{"formula": "orthorhombic SrAu2Al5", "sg": "Immm", "xc": "r2SCAN", "D(EF) with spin-orbit interaction [per eV per atom]": 0.26}
{"formula": "Cmcm InPO4(011) on I-42m Ag2ZnSnS4(001)", "xc": "r2SCAN+rVV10", "separation work [J m-2]": 0.512, "shortest nearest-neighbor distance across the interface [Å]": 2.13, "interfacial dipole [eV]": 0.501}
{"formula": "tetragonal La5Co2Zn", "sg": "I4/mcm", "xc": "r2SCAN", "logarithmic derivative of the magnetic moment with respect to volume": 2.30, "bulk modulus under hydrostatic loading [GPa]": 35.9}
{"formula": "orthorhombic GeS", "sg": "Pnma", "xc": "r2SCAN", "remark": "of the electrons alone, at long wavelengths", "refractive index n": 3.06, "refractive index anisotropy (Δn)": 0.127, "experiment": "refractive index = 3.267 (at 589 nm)"}